Calculated properties

BiB2Se6 in P-1, #2 by r²SCAN+rVV10 → unit cell volume 1909 Å³, number of atoms in the cell 72
wurtzite MgTe in P63mc by BLYP → unit cell volume 145.2 Å³, number of formula units Z 2
Ac4CuAg3O4SeS3 in Cm, #8 by MACE-MPA-0 (machine-learned potential) → unit cell volume (Z = 2) 650.3 Å³, volume per atom 20.32 Å³
Nb9Rh26Pd9 in Cm, #8 by PBEsol → unit cell volume (Z = 2) 1258 Å³, volume per atom 14.30 Å³
TiVC in P2_1/m, #11 by GAM → unit cell volume 70.41 Å³, number of atoms in the cell 6
NbAsP in C2/m by r²SCAN → unit cell volume (12 atoms) 206.6 Å³
W3Ti2 in C2/m by EAM (force field) → volume of the conventional unit cell 167.1 Å³, number of atoms in the cell 10, volume per atom 16.71 Å³
face-centered cubic Tl by LAK → unit-cell volume 140.8 Å³, number of atoms in the cell 4, volume per atom 35.21 Å³
CaCoCrVSe6 in C2/m, #12 by r²SCAN → volume of the unit cell (Z = 4) 928.8 Å³
LN-type ZnSnO3 by r²SCAN → conventional cell volume (hexagonal axes) 339.0 Å³, number of formula units Z 6
K2LiRh3F12 in R-3m, #166 by r²SCAN → cell volume V (hexagonal axes) 798.1 Å³, number of formula units Z 3
CmSi2 in I4_1/amd, #141 by r²SCAN → volume of the unit cell 233.8 Å³, number of atoms in the cell 12, volume per atom 19.48 Å³
ordered Sn0.125Si0.875 in P-43m, #215 by PBE → unit cell volume 176.9 Å³, number of atoms in the cell 8
Rb2CuV2O4(PO4)2 in P2_1/c, #14 by r²SCAN → cell volume V 539.6 Å³, number of atoms in the cell 38
Zr2Ag in I4/mmm, #139 by PBEsol → cell volume V 123.4 Å³, number of atoms in the cell 6
Ac2MoH6 in Fm-3m, #225 by r²SCAN → unit-cell volume (Z = 4) 485.3 Å³
LiGaO2 in Pbam, #55 by r²SCAN+rVV10 → unit-cell volume 169.8 Å³, number of formula units Z 4
MgGa2S4 in C2/c, #15 by RPBE → cell volume V 1918 Å³, number of atoms in the cell 84
TiTa2Ge2Si4 in C222 by r²SCAN+SOC → unit cell volume 266.2 Å³, number of formula units Z 2
Hf4ZrSnN8 in Amm2, #38 by PBEsol → unit cell volume 332.2 Å³, number of atoms in the cell 28
K2Pd3S4 in Fmmm by r²SCAN → unit-cell volume (Z = 4) 848.5 Å³
Rh3NiAl4 in P4/mmm by MACE-MPA-0 (machine-learned potential) → volume of the unit cell 105.4 Å³, number of formula units Z 1
Sc3SiO in Pm-3m by r²SCAN → unit-cell volume (Z = 1) 79.65 Å³
TlAt in Fm-3m, #225 by r²SCAN → unit cell volume 367.3 Å³, number of atoms in the cell 8, volume per atom 45.92 Å³